DFT results

At the r2SCAN+U level, BaPuO$_4$(OH)·H$_2$O [P-1] shows an energy above hull of 18 meV/atom and a density of 5.60 g/cm³.

At the r2SCAN+rVV10 level, rhodium triiodide [C2/m] shows a hole mass (at 14° from [101]) of 2.4 m_e, a hole mass (at 14° from [10−1]) of 4.1 m_e and a hole mass (along b) of 4.2 m_e.

According to DFT (r2SCAN), MgCd3O4 [P-43m] has a formation energy of -1.58 eV per atom.

According to rev-vdW-DF2, ordered PbGe$_{0.5}$Sn$_{0.5}$ [R-3m] has a formation energy of 0.20 eV per atom.

At the DFT (r2SCAN) level, GaAgSc$_3$ [Cmcm] shows a log moment slope with log volume of -0.27 and a hydrostatic bulk modulus of 78.0 GPa.

At the hybrid DFT (HSE06) level, the NiHf$_2$C(001) surface [Cmcm] (thickness t = 5.1 Å) (remark: doubtful: it includes the strain energy of another functional's geometry) shows a surface energy of 2.81 J/m².

According to DFT (r2SCAN), the (010) surface of YMg5Rh [Cmcm] (ending in 2 Mg over 2 Mg and Y) has a work function of 3.49 eV.

When NaNbO3 (Pbcm) is measured, the band gap is 3.3 eV (perovskite). According to HSE06 with spin-orbit coupling, P-phase sodium niobium oxide [Pbcm] (structure from r2SCAN relaxation) has a theoretical band gap of 3.85 eV.

At the r2SCAN+rVV10 level, Sb substituting for Sn (site 1 of 2) in MoReSn2S8 [P1] (1 in 6) shows a lattice constant a of 3.325 Å, a lattice constant b of 6.218 Å, a lattice constant c of 12.38 Å, a mean distance from the doped site to its 6 nearest neighbours of 2.634 Å and a change in volume per atom of -0.014 %.

According to DFT (r2SCAN), GaHf$_2$C [R3m] has an elastic constant (C11) of 309 GPa, an elastic constant (C12) of 75.6 GPa, an elastic constant (C13) of 68.0 GPa, an elastic constant (C33) of 276 GPa, an elastic constant (C44) of 89.8 GPa and an elastic constant (C14) of -1.6 GPa.

According to DFT (r2SCAN), ZrPdPtIn [F-43m] has an absorption of a small sphere in water (400 to 700 nm) of 16 μm²/μm³ and an absorption of a small sphere in water (700 to 1350 nm) of 8.6 μm²/μm³.

According to HSEsol, ZnAuRuV [F-43m] has a density of states within about 0.2 eV of the Fermi level of 0.116 states/eV per atom, a spin polarisation near the Fermi level of 8.58 % and a largest spin moment on one atom of 1.716 μB.

At the DFT-PBEsol level, TaGaSrO$_5$ [C2/c] shows a static dielectric constant of 23.6.

According to r2SCAN shifted to the HSE06 gap, TaCsCl$_2$F$_4$ [P4$_2$/mcm] has a refractive index at 589 nm (across c) of 1.61 and a refractive index at 589 nm (along c) of 1.54.

At the DFT (r2SCAN) level, monoclinic AuNd₂P₂O [C2/m, No. 12] shows a sunlight absorbed by an opaque piece of 63 %, a daylight through a 10 nm film of 39 %, a width of hyperbolic range of 0.00 eV and a mean interband ε2 from 800 to 2500 nm of 5.8.

According to DFT (r2SCAN), SrB$_2$Te$_4$ [I422] (remark: doubtful: it includes the strain energy of another functional's geometry) has a formation energy of -0.36 eV per atom.

According to hybrid DFT (HSE06), a (100)-cut slab of PdMnYSi$_2$ (thickness ≈ 8 Å, Fe substituted for the outermost Mn) has a theoretical band gap of 0.00 eV.

According to DFT-PBEsol, Ge$_3$Hg$_3$Se$_5$Te [C2/m] has a volume of 22.9 Å³ per atom.

At the r2SCAN with HSE06 band edges level, N on O's site in Mg2CdO3 [P-3m1] (site 2d at 1/3 2/3 0.81) shows a transition level above valence band (0/-1) of 1.97 eV and a transition level below conduction band (0/-1) of 1.68 eV.

According to r2SCAN+SOC, electrons in AgZnInTe3 [Cm] (remark: The undoped crystal's own electrons and holes change the coefficient by 10 μV/K or more up to 10¹⁸ per cm³ at 900 K, and the second set's often at heavier doping and lower temperature too. Those values hang on the gap, and on giving electrons and holes the same relaxation time. r2SCAN usually makes a gap too narrow. HSE06 gives these bands a gap of 0.87 eV) has a highest power factor over relaxation time (300 K) of 4.0 ×10¹⁰ W/(m K² s), a highest power factor over relaxation time (600 K) of 14 ×10¹⁰ W/(m K² s) and a highest power factor over relaxation time (900 K) of 28 ×10¹⁰ W/(m K² s).

According to DFT (r2SCAN), Mn$_3$CaGe$_2$ [P6$_3$/mmc] has a wavelength (dip in reflectance) of 410 nm and a reflectance (dip in reflectance) of 35 %.

At the r2SCAN+U shifted to the HSE06 gap level, Ni$_3$Fe$_4$P$_6$O$_{24}$ [P-1] shows a refractive index at long wavelengths of 1.85, an electronic permittivity of 3.41, a refractive index at 589 nm of 1.90, a birefringence at long wavelengths of 0.050, a birefringence at 589 nm of 0.059 and a Abbe number of 20.

According to r2SCAN+D3(BJ), ordered MoS$_{1.75}$Te$_{0.25}$ [P3m1] has a volume of 18.7 Å³ per atom.

At the DFT (r2SCAN) level, VNiRhGa [I-4m2] shows a colour CIELAB (L*) of 80, a colour CIELAB (a*) of -1, a colour CIELAB (b*) of -1 and a colour CIELAB (C*) of 1.